First-principles data

DFT-r2SCAN run on Zr4Ni (P-1) finished: bulk modulus = 102 GPa
DFT-r2SCAN run on cubic Ir8Ru8Sc6Si7 (Fm-3m) finished: bulk modulus = 201 GPa
DFT-r2SCAN run on tetragonal Pd2YCa (P4/mmm) finished: bulk modulus = 69 GPa
DFT-r2SCAN run on rhombohedral Sc6NiMgO12 (R-3) finished: bulk modulus = 176 GPa